Computed values

Crystal  Space group  Case  Method  Remark  Result  experiment
LaCuF6  R-3  -  r²SCAN and HSE06  -  highest polar longitudinal frequency 587 cm-1  -
monoclinic TcSr2BaO6  Pc  -  r2SCAN  -  site moments (Tc) 0.53 μB  -
monoclinic Sn2Ga2In7  C2/m  -  r2SCAN  -  width of hyperbolic range 0.00 eV; mean interband ε2 from 800 to 2500 nm 94  -
Heusler MnCo2Si  Fm-3m  As as a dilute alloying solute  r2SCAN  it replaces Si; with a chemical potential of -1.51 eV for the replaced atom  heat of solution from its element -0.38 eV  -
monoclinic WPb2O5  C2/m  free carriers (electrons)  HSE06 with spin–orbit coupling  -  Seebeck coefficient at 300 K (doping 1e+18 per cm³) -533 μV/K; Seebeck coefficient at 300 K (doping 1e+19 per cm³) -336 μV/K; Seebeck coefficient at 300 K (doping 1e+20 per cm³) -148 μV/K; Seebeck coefficient at 300 K (doping 1e+21 per cm³) -29 μV/K  -
2-manganese tetraphosphide(1 0 -1) slab  -  terminated by P over P and Mn, from the bulk band edges  HSE06  -  surface electron affinity 4.53 eV  -
WRuCoAl  Pmmm  -  HSE06  -  lowest optical phonon at the zone centre (negative if imaginary) 135.6 cm⁻¹  -
monoclinic In5Ag2Mg4  P2/m  -  r2SCAN  -  nearest neighbours (Ag–Ag) 2.82 Å; nearest neighbours (Mg–Ag) 2.86 Å; nearest neighbours (Ag–In) 2.88 Å; nearest neighbours (Mg–In) 3.06 Å  -
tetragonal Rh2ThSi2  I4/mmm  -  r2SCAN  -  colour CIELAB (L*) 74; colour CIELAB (a*) 1; colour CIELAB (b*) 3; colour CIELAB (C*) 3  -
SnS2  I41/amd  Na substituting for Sn, 1 in 8  PBEsol  doubtful: the k-mesh, or the interpolation on it, may be too coarse  theoretical widest gap near the Fermi level 0.438 eV  undoped SnS2 (CdI2 type, P-3m1): band gap 2.21 eV (single crystal, 300 K, indirect, allowed transitions, optical absorption)
tetragonal Ti2MnO4(1 1 0) slab  I41/a  terminated by a half layer of Mn over O  r²SCAN+U  -  outer atoms move out from slab middle (Mn) 0.03 Å  -
rhombohedral VB3  R-3m  -  r2SCAN  -  energy of formation -0.53 eV/atom  -